We ran r²SCAN on Zr2Pd9In [I4mm] and found that its real dielectric function ε_1(633 nm) is 14 and its imaginary dielectric function ε_2(633 nm) is 33.

We ran r²SCAN + spin-orbit coupling on conduction electrons in Bi₂Ge₂S₅ [P-3m1] (remark: The undoped crystal's own electrons and holes change the coefficient by 10 μV/K or more up to 10¹⁹ per cm³ at 600 K and up to 10²⁰ at 900 K, and the second set's often at heavier doping and lower temperature too. Those values, of which some even have their sign reversed, hang on the gap, and on giving electrons and holes the same relaxation time. r2SCAN usually makes a gap too narrow. HSE06 gives these bands a gap of 0.62 eV) and found that its 300 K Seebeck coefficient when doped to 1e+18 carriers per cubic centimeter is -381 μV K⁻¹, its 300 K Seebeck coefficient when doped to 1e+19 carriers per cubic centimeter is -204 μV K⁻¹ and its 300 K Seebeck coefficient when doped to 1e+20 carriers per cubic centimeter is -93 μV K⁻¹.

We ran r²SCAN+U on CsSrUCl6 [P-31c] and found that its V_zz at the Cs nucleus is -0.46 ×10²¹ V/m², its electric field gradient asymmetry η at the cesium nucleus is 0.00, its absolute value of eQV_zz/h at the cesium nucleus is 0.038 MHz, its highest pure quadrupole resonance frequency of cesium is 0.008 MHz, its V_zz at the Sr nucleus is 1.38 ×10²¹ V/m² and its electric field gradient asymmetry η at the strontium nucleus is 0.00.

We ran r²SCAN on the Mg-Hf-Ir-Al compound MgHfIrAl [F-43m] and found that its maximum thickness-shear-mode (TSM) coupling coefficient k² is 4.2 %, its max. e31,f (clamped film) is 1.21 C/m² and its maximum piezoelectric energy-harvesting figure of merit (FOM) is 5.0 GPa.

We ran r²SCAN on ordered ZnSe₀.₈₇₅S₀.₁₂₅ [F-43m] and found that its frequency of the strongest Raman-active phonon is 172 cm^-1, its strongest Raman peak area as % of total spectral area is 28, its Raman efficiency (strongest line) is 15 ×10⁻⁹ per cm per sr, its summed Raman efficiency ΣS_i (all peaks) is 51 ×10⁻⁹ per cm per sr and its isotropic average of the electronic dielectric tensor is 6.28.

We ran r²SCAN on the Hf-Fe-Ag compound HfFe₄Ag [F-43m] and found that its lightness (L*) is 81, its a* is 0.00, its CIELAB b* is 6 and its C* value in CIELAB color space is 6.

We ran r²SCAN on NaSi₂BO₆ [C2/c] and found that its energy above the convex hull is 19 meV per atom, its cohesive energy is 6.16 eV per atom and its volumetric mass density is 2.77 g/cm³.

We ran r²SCAN+rVV10 on Ba₆PoSe₅ [C2/m] and found that its cell volume per atom is 37.6 Å3/atom.

We ran r²SCAN with HSE06 band edges on a barium antisite on the strontium site (Ba(Sr)) in ordered Ba₀.₂₅Sr₀.₇₅F₂ [Pm-3m] (growth conditions giving the lowest defect formation energy) and found that its defect formation energy at mid-gap is 0.25 eV.

When Cs2Au2Zn2TeSe3 [Cm] is calculated with GGA-PBEsol, the static dielectric constant is 11.2.

We ran r²SCAN on the bismuth zirconium sulfide BiZrS₂ [R-3m] and found that its interband ε_2 at 3 eV is 6.3 and its interband ε_2 at 5 eV is 6.7.

We ran r²SCAN on the La-Ag-Ga compound LaAg₃Ga₂ [Cmmm] and found that its V_zz at the La nucleus is 5.16 ×10²¹ V/m², its electric field gradient asymmetry η at the lanthanum nucleus is 0.24, its absolute value of eQV_zz/h at the lanthanum nucleus is 25.7 MHz, its highest pure quadrupole resonance frequency of lanthanum is 5.48 MHz, its V_zz at the Ga nucleus is 3.52 ×10²¹ V/m² and its electric field gradient asymmetry η at the gallium nucleus is 0.20.

When the magnesium molybdenum fluoride MgMoF₈ [P-3] is calculated with r²SCAN+rVV10, the enthalpy of formation is -3.01 eV per atom.

When Ni4GeP [Pnma] is calculated with r²SCAN, the unscreened intraband plasma energy is 3.63 eV, the unscreened plasma energy (minimum over polarisation directions) is 3.16 eV, the lowest plasmon energy is 20.48 eV, the plasmonic quality factor −ε_1/ε_2 at 633 nm is 0.08, the solar absorptance α_s (opaque) is 43 % and the T_vis of a 10 nm film is 23 %.

We ran r²SCAN on the La-Y-Au compound La₃YAu₄ [P4/mmm] and found that its spectral position of the reflectivity minimum is 390 nm and its dip reflectance is 24 %.

When the thallium silver manganese chloride TlAgMnCl₆ [P312] is calculated with r²SCAN+U+rVV10, the energy above the convex hull is 31 meV per atom, the volumetric mass density is 4.50 g/cm³ and the ΔH_f (incl. SOC) is -1.020 eV per atom.

When Pd3S [Cmcm] is calculated with r²SCAN, the highest lattice vibrational frequency is 377 cm^-1, the first moment of the normalized phonon density of states is 168 cm^-1, the first-moment Debye temperature is 321 K, the largest gap in the vibrational density of states (VDOS) is 67 cm^-1, the ZPVE is 31.2 meV per atom and the specific heat capacity at constant volume c_V (T = 298 K) is 0.265 J/g·K.

We ran HSE on C12H11N3OS [P-1] and found that its theoretical band-gap energy is 3.20 eV.

We ran r²SCAN+rVV10 on the face-centered cubic Al(100)/hexagonal NbN(10-12) interface, coincidence cell 3 and found that its work of separation is 3.28 J m⁻², its minimum interfacial distance is 2.03 Å and its contact potential difference is 0.299 eV.

When the potassium chromium fluoride KCrF₄ [Cmcm] is calculated with r²SCAN+U, the absolute value of eQV_zz/h at the chromium nucleus is 22.7 MHz and the highest pure quadrupole resonance frequency of chromium is 11.3 MHz.

We ran r²SCAN on the lanthanum hafnium iridium silicide La₂HfIr₄Si₃ [P-4m2] and found that its mean interband ε″ (800–2500 nm) is 25.

When the silver fluoride Ag₃F₂ [I4/mmm] is calculated with r²SCAN, the elastic constant C11 is 148 GPa, the elastic constant C12 is 63.8 GPa, the elastic constant C13 is 82.7 GPa, the elastic constant C33 is 139 GPa, the elastic constant C44 is 1.3 GPa and the elastic constant C66 is 0.7 GPa.

We ran MEAM (force field) on Co5Ni [P-62m] and found that its incompressibility is 201 GPa.

We ran r²SCAN on Cr3N2 [I4/mmm] and found that its C_abs/V of a small sphere in water (400–700 nm) is 14 μm²/μm³ and its C_abs/V of a small sphere in water (700–1350 nm) is 5.2 μm²/μm³.